DFT results

Q: What does LDA give for fluorite-type PtAl2 (space group #225)?
A: The cell volume V is 201.1 Å³ and the number of atoms in the cell is 12.

Task: estimate the r²SCAN result for Ni2 Si3 Y1 (space group #139).
Answer: cell volume V 360.2 Å³, number of atoms in the cell 24 and volume per atom 15.01 Å³